trigonal palladium ditelluride (P-3m1), (01-11) facet, Te termination above Pd by r2SCAN+rVV10 => vacuum work function 4.63 eV
tetragonal TaPd5Al4 (P4/mmm), (1 0 1) facet, film 11.6 angstroms in thickness by vdW-DF2 => vacuum work function 4.66 eV